DFT results

r2SCAN+rVV10 gives C<sub>16</sub>H<sub>15</sub>F<sub>6</sub>N<sub>2</sub>P (P-1) a theoretical minimum direct band gap of 4.02 eV.
DFT (LDA) predicts that ordered Hg<sub>0.5</sub>Cd<sub>0.5</sub>I<sub>2</sub> (I-4) has a modulus of rigidity (G) of 7 GPa and a modulus of elasticity in tension of 18 GPa.
r2SCAN+rVV10 with HSE06 band edges predicts that a F-for-Se substitution in Al<sub>2</sub>MgSe<sub>4</sub> (R-3m) (6c site (0, 0, 0.3)) has a N<sub>unpaired</sub> (q = +1) of 0.00, a N<sub>unpaired</sub> (q = 0) of 1 and a N<sub>unpaired</sub> (q = -1) of 0.00.
DFT-r2SCAN gives Ta3W (Cmcm) an elastic constant C<sub>44</sub> of 70.0 GPa, an elastic constant C<sub>55</sub> of 81.8 GPa and an elastic constant C<sub>66</sub> of 68.2 GPa.